Simulation summary

| Compound | Symmetry | Case | Method | Remark | Result |
|---|---|---|---|---|---|
| Y3Pt7Ge2 | Cmmm | - | DFT-r2SCAN | - | electric field gradient (EFG) V_zz at germanium nuclei -5.13 ×10²¹ V/m²; asymmetry parameter η of the Ge EFG tensor 0.00; modulus of the germanium nuclear quadrupole coupling e²Qq/h 24.3 MHz; highest-frequency Ge NQR line 4.05 MHz |
| ZrSn2O6 | #162 | interstitial Al (Al_i) | r²SCAN, against HSE06's band edges | - | depth of the deepest CTL from the closest band edge 1.05 eV |
| Se5S3 | #1 | at p = 2 GPa | HSE06+D3 | without LO-TO splitting | highest-frequency Γ mode without LO–TO splitting 432 cm⁻¹ |
| MgMn3O4 | #215 | - | r²SCAN+U | - | volumetric mass density 4.08 g/cm3; formation energy ΔE_cp relative to the most competing phases 44 meV per atom |
| Sc3Ru4Al | #47 | - | DFT-r2SCAN | - | ratio of absorption cross-section to particle volume for a small sphere suspended in water at wavelengths of 400 to 700 nm 17 μm²/μm³; ratio of absorption cross-section to particle volume for a small sphere suspended in water at wavelengths of 700 to 1350 nm 6.8 μm²/μm³ |
| PtSnS | #29 | - | HSE06+SOC | - | Seebeck coefficient α at 600 K without doping -303 uV/K; Seebeck coefficient α at 900 K without doping -176 uV/K |
| K2CdSn | #63 | - | DFT-r2SCAN | - | B/G 1.70; longitudinal sound velocity 2.83 km/s; transverse elastic wave velocity v_t 1.63 km/s; average sound speed v_avg 1.81 km/s; Debye temperature 160 K; lower limit of lattice thermal conductivity 0.30 W m⁻¹ K⁻¹ |
| Mg4SiGe | #166 | - | PET-OMAD-S (machine-learned potential) | - | E_f -0.22 eV/atom |
| CuAuZn5 | #74 | - | DFT-r2SCAN | - | calculated energy gap 0.00 eV |
| Cs4IrSO3 | #8 | - | DFT-PBEsol | - | mean O NN distance 1.851 Å; mean S NN distance 2.546 Å |
| Mn4ZnGa3 | #47 | - | DFT-r2SCAN | - | volumetric mass density 7.24 g/cm3 |
| Ir/InGaAs2(110) contact | - | - | r²SCAN with HSE06 band edges | this method failed a lab check: a barrier's change between two contacts on one III–V crystal; this method failed a lab check: a barrier's change between two nitrides or other such compounds on Si or Ge | Schottky barrier height for electrons -0.197 eV; Schottky barrier height for holes 0.716 eV |